Simulation summary

crystal  symmetry  functional  result
trigonal YAg4Sc3S8  P3m1  DFT (r2SCAN)  volume of the conventional unit cell (16 atoms) 344.3 Å³; volume per atom 21.52 Å³
NaAuO  Cmme  DFT (PBEsol)  volume of the conventional unit cell 221.4 Å³; number of formula units Z 4
orthorhombic Ta3BN  Cmcm  DFT (r2SCAN)  volume of the conventional unit cell (Z = 4) 250.6 Å³
KHgPS4  I-4  DFT (r2SCAN)  volume of the conventional unit cell (Z = 2) 420.8 Å³; volume per atom 30.05 Å³
cubic YPo  Fm-3m  r2SCAN+SOC  volume of the conventional unit cell (8 atoms) 254.3 Å³
monoclinic Sr2P2O7 (strontium pyrophosphate)  C2/m  MACE-MPA-0+D3(BJ) (machine-learned potential)  volume of the conventional unit cell (22 atoms) 326.2 Å³
tetragonal Y2NiPtSb2  P-4m2  r2SCAN+rVV10  volume of the conventional unit cell (Z = 1) 133.7 Å³
ScAlNb2O8  Cm  DFT (PBE)  volume of the conventional unit cell (Z = 2) 313.0 Å³
LaTiO3  P3m1  DFT (PBE)  volume of the conventional unit cell 67.51 Å³; number of formula units Z 1
tetragonal CaFe4B4  P4_2/n  DFT (PBE)  volume of the conventional unit cell (18 atoms) 187.0 Å³; volume per atom 10.39 Å³
trigonal Nb2B  P-3m1  DFT (PBEsol)  volume of the conventional unit cell 43.01 Å³; number of formula units Z 1
CuSn3O4  Amm2  DFT (LDA)  volume of the conventional unit cell (Z = 2) 262.9 Å³